DFT results

CuBr (#194) was studied in r2SCAN+rVV10, where its magnetic moment per formula unit equals 0.00 μB. Within r2SCAN+U+rVV10, VTl2Br5 (#63) is found to have a magnetic moment of 0.00 μB/formula unit. InEr3S6 (#36) was studied in r²SCAN (remark: 4f moments left out), where its net moment per formula unit equals 0.00 μB. Ti2InN (P63/mmc) was studied in r²SCAN, where its total spin moment per formula unit equals 0.00 μB. YMn6SnSi3Ge2 (P-6m2) was studied in GGA-PBE (remark: another spin order may be lower), where its total magnetization per formula unit equals 11.42 μB. AuAgCs2F8 (#69) was studied in r²SCAN, where its magnetic moment equals 0.00 μB/formula unit. Cr2Te3 (#148) was studied in DFT-LDA, where its magnetic moment equals 6.05 μB/formula unit. Within r2SCAN+rVV10, Sr3Tl2Br2 (I4/mmm) is found to have a total spin moment per formula unit of 0.00 μB. Within GAM, Fe5Ag3PtNi (Pmm2) (remark: another spin order may be lower) is found to have a total spin moment of 15.96 μB per formula unit. Within r²SCAN, Th2BeSi3 (Fmmm) is found to have a total spin moment per formula unit of 0.00 μB. Within HSE06+D3, CS14 (#166) is found to have a net moment of 0.00 μB/formula unit. Within GGA-PBEsol, V3Te4 (C2/m) (remark: other calculations of this phase find no net moment) is found to have a net magnetic moment of 2.05 μB per formula unit. Within r²SCAN, Sc4TiTaC5 (C2) (remark: the magnetic order is undecided) is found to have a magnetic moment of 1.0 μB per formula unit. Within r2SCAN+U, VPbF5 (#87) is found to have a net magnetic moment of 0.50 μB per formula unit. Os2YB2 (#70) was studied in GGA-PBEsol, where its total moment μ_tot equals 0.00 μB per formula unit. Within HSEsol, Cu2RbP (#227) is found to have a net moment per formula unit of 0.00 μB. MnNaRb2F6 (#139) was studied in GGA-PBE, where its total spin moment equals 4.0 μB/formula unit. Within r2SCAN+D4, Bi2HgO2S2 (C2/m) is found to have a net moment per formula unit of 0.00 μB. Within HSE, RbGe3NbO9 (#188) is found to have a magnetic moment per formula unit of 0.00 μB. Within r²SCAN, Zn2OsMn4TcC (#47) is found to have a net magnetic moment of 12.28 μB per formula unit. Within DFT-LDA, MnFe2Si (Fm-3m) (remark: other calculations of this phase find no net moment) is found to have a total spin moment per formula unit of 2.99 μB. Within r2SCAN+rVV10, Co5Nb (#65) is found to have a total spin moment per formula unit of 6.46 μB. Within r2SCANh, Bi17In6AlO36 (P1) is found to have a total spin moment of 0.00 μB per formula unit. Within r²SCAN, MgScGe (#62) is found to have a net moment of 0.44 μB/formula unit. Al4Au4TiBa (#99) was studied in GGA-PBE (remark: another spin order may be lower), where its magnetic moment equals 0.92 μB per formula unit. Within PBE+U, Sr3NiRuO6 (R-3c) is found to have a net moment of 0.00 μB/formula unit. Within DFT-LDA, tetragonal MnCaO3 is found to have a total magnetization per formula unit of 0.00 μB. Cr2MgSe4 (#227) was studied in GGA-PBE, where its total spin moment equals 6.00 μB per formula unit. Cr3F7 (C2/m) was studied in r2SCAN+U, where its net magnetic moment equals 0.00 μB/formula unit. Ga2AlFe9 (#71) was studied in GGA-PBEsol (remark: another spin order may be lower), where its magnetic moment equals 17.58 μB/formula unit. Within r²SCAN, Al8Ir2Cr (#71) is found to have a net moment of 0.00 μB/formula unit. Within r²SCAN, Hf3Co8Ga (R-3m) (remark: the magnetic order is undecided) is found to have a total spin moment of 0.00 μB/formula unit.